First-principles data

CaEu2ReO6 (P21/c), 151Eu Mössbauer spectrum
functional: r2SCAN meta-GGA
isomer shift against EuF3 (Eu): -7.4 mm/s

FrEuO₂ (P6₃/mmc), 151Eu Mössbauer resonance
functional: r2SCAN meta-GGA
isomer shift against EuF3 (Eu): 0.7 mm/s